DFT (r2SCAN) run on CaBaPBr [R-3m, no. 166] finished: volume of the conventional unit cell (hexagonal axes, 24 atoms) = 819.0 Å³
MACE-MPA-0 (machine-learned potential) run on AlInZn₃Se₆ [R3, no. 146] finished: cell volume V (hexagonal axes, Z = 3) = 849.2 Å³, volume per atom = 25.73 Å³
DFT (r2SCAN) run on CuZrGe₂ [P4/nmm, no. 129] finished: unit-cell volume (Z = 2) = 132.0 Å³
r2SCAN+rVV10 run on Ag₂GeO₃ [Cmc2₁, no. 36] finished: cell volume V (Z = 4) = 336.5 Å³
DFT-PBE run on InCu₂Ag [P-6m2, no. 187] finished: volume of the unit cell = 74.05 Å³, number of atoms in the cell = 4
DFT (r2SCAN) run on Zn3InGa3 [P63/mmc] finished: cell volume = 254.7 Å³, number of formula units Z = 2
DFT (r2SCAN) run on Lu₂O₃ [R-3c, no. 167] finished: volume of the conventional unit cell (hexagonal axes) = 411.8 Å³, number of formula units Z = 6
PET-MAD-S 1.6 (machine-learned potential) run on ZnZr₅ [P4/mmm, no. 123] finished: unit cell volume = 131.3 Å³, number of formula units Z = 1
MACE-MPA-0 (a learned potential that was trained on PBE), at its own relaxed structure and not DFT's run on FeSi-type ReSi finished: volume of the unit cell = 111.8 Å³, number of formula units Z = 4
optB88-vdW run on ε-InSe [P-6m2, no. 187] finished: conventional cell volume (8 atoms) = 246.8 Å³
hybrid DFT (HSE06) run on Ca₅Si₂N₆ [C2/m, no. 12] finished: volume of the conventional unit cell (Z = 4) = 735.3 Å³, volume per atom = 14.14 Å³
DFT (r2SCAN) run on KAsP2O8 [C2/m] finished: unit cell volume (24 atoms) = 311.3 Å³
DFT (r2SCAN) run on SnZn₂S₄ [I-4, no. 82] finished: unit cell volume = 313.7 Å³, number of formula units Z = 2, volume per atom = 22.41 Å³
r2SCAN+rVV10 run on Ge₃TeI₂Br₂ [P-3m1, no. 164] finished: unit cell volume (Z = 1) = 246.7 Å³, volume per atom = 30.84 Å³
hybrid DFT (HSE06) run on FrBaF3 [R3c] finished: cell volume V (hexagonal axes, 30 atoms) = 773.5 Å³
MACE-MPA-0 (machine-learned potential) run on chalcopyrite GaCuTe₂ [I-42d, no. 122] finished: unit cell volume = 453.5 Å³, number of formula units Z = 4, volume per atom = 28.34 Å³